formula	symmetry	case	theory	remark	result
cubic GeRu2Si	Fm-3m	Ge_Ru (q = 0) center, 32-atom cell	r2SCAN+rVV10	-	density of states within about 0.4 eV of the Fermi energy 0.279 states/eV per atom
SrAlSiN3	Cc	-	r²SCAN	-	cell volume per atom 12.2 Å³/atom
tetragonal In2Ni2PtSc5	P4/mbm	-	r²SCAN	-	3d-projected local density of states at the Fermi level per eV per scandium atom 0.76; 3d-projected local density of states at the Fermi level per eV per nickel atom 0.21; 5d-projected local density of states at the Fermi level per eV per platinum atom 0.10; 5s-projected local density of states at the Fermi level per eV per indium atom 0.036; 5p-projected local density of states at the Fermi level per eV per indium atom 0.33
orthorhombic Ag2F4Ni	Pbam	-	HSE	the magnetic order is undecided	largest atomic magnetic moment 1.75 μB; μ_0M_s 0.00 T; FM stabilisation energy against the most favourable competing order 0.0 meV per magnetic atom
hexagonal Ge3WY	P63/mmc	-	r²SCAN	-	plasma frequency 3.15 eV; vF,rms 5.55 ×10⁵ m/s; ρλ 28.6 ×10⁻¹⁶ Ω m²; min. plasma freq. 2.44 eV; ħω_p (max) 4.23 eV; ρ0λ along the best axis 15.3 ×10⁻¹⁶ Ω m²
hexagonal Al3CaNi2	P6/mmm	-	r²SCAN	-	absorptive part of the interband relative permittivity at 3 eV 10; absorptive part of the interband relative permittivity at 5 eV 6.6
tetragonal CoNPPa	P4/nmm	-	r²SCAN	-	μ_0M_s 0.13 T; spin polarisation P(EF) -8 %
trigonal CaPb2Te3	P-3m1	-	GGA-PBEsol	-	elastic stiffness c13 34.18 GPa; elastic stiffness c33 64.17 GPa; elastic stiffness c44 39.47 GPa; ν (Hill average) 0.262; aggregate compressional wave velocity VP 3.290 km/s; polycrystalline transverse sound velocity 1.870 km/s
orthorhombic BCr3Zn	Cmcm	-	r²SCAN	-	density ρ 6.82 g cm⁻³; ΔE vs. competing phases 113 meV atom⁻¹; crystal binding energy relative to isolated atoms 3.71 eV/atom; DOS(EF) 0.35 per eV per atom
rhombohedral Al9Ni3Y(10-11) surface	R32	terminated by a half layer of Al, with Al and Ni beneath	r²SCAN	-	mean surface energy γ 1.72 J/m²; mean direction-averaged surface stress (tensile positive) 1.9 N/m
EuGe2O5	C2/c	-	r²SCAN	-	ρλ product along the least favorable axis 97.6 ×10⁻¹⁶ Ω m²; transport spin polarization -63 %
orthorhombic CsS4SiTm	P212121	-	r2SCAN+rVV10	-	electron effective mass me* along the b direction 0.80 m₀; a-axis electron effective mass 1.2 m₀
tetragonal AuScTe2	I-42d	-	GGA-PBEsol	doubtful	hole effective mass mh* harmonically averaged over directions 1.065 m₀
Sc3InCN	P-3m1	-	r²SCAN	-	bulk modulus (K) 104 GPa
orthorhombic B3H12KN2	Cmcm	-	r²SCAN	-	formation energy per atom -0.39 eV/atom
CaO	P63/mmc	at 300 K	r²SCAN	-	median free path of the heat carriers 76 nm; κ-weighted median phonon speed 4.3 km/s; median lifetime of heat-carrying phonons 17 ps
tetragonal CdK2O4Si	I-4	-	r²SCAN	-	lowest zone-center optical phonon frequency (negative if imaginary) 58.47 cm⁻¹; average high-frequency dielectric constant 2.816; directionally averaged long-wavelength refractive index 1.678; birefringence (ne − no) -0.031
tetragonal FeMg7O8	P4/mmm	-	PBEsol+DMFT	-	largest long-lived d-shell local moment in the paramagnetic state 3.838 μB; largest instantaneous d-shell magnetic moment 3.858 μB
TaFe4Ni	F-43m	-	r²SCAN	metallic, and in good metals electrons carry most of the heat	B/G 1.94; longitudinal wave velocity 5.56 km/s; vt 3.07 km/s; average acoustic velocity 3.42 km/s; Debye temperature θD 439 K; κL,min 1.2 W/(m·K)
Ba3Ag2Zn2	Immm	-	r²SCAN	-	5d-projected local density of states at the Fermi level per eV per barium atom 1.12; 4d-projected local density of states at the Fermi level per eV per silver atom 0.026; 3d-projected local density of states at the Fermi level per eV per zinc atom 0.005
Ca2VN3	Cmce	-	r²SCAN	-	hole mass along the a-axis 0.32 m₀; mh* along c 0.96 m₀; b-axis hole mass mh,b 27 m₀
monoclinic Ag2Al2Se3Te	C2	conduction electrons	HSE06 + spin-orbit coupling	-	(S²σ/τ)_max at room temperature 1.6 ×10¹⁰ W/(m K² s); (S²σ/τ)_max at T = 600 K 4.5 ×10¹⁰ W/(m K² s); (S²σ/τ)_max at T = 900 K 7.9 ×10¹⁰ W/(m K² s)
monoclinic MoReS3Te	Pm	ultrathin sheet, 2 layers	r2SCAN+D3(BJ)	-	cleavage energy 0.49 J/m²
InS	Pnnm	-	TASK	-	theoretical min. direct gap minus Eg (TASK mGGA) 0.01 eV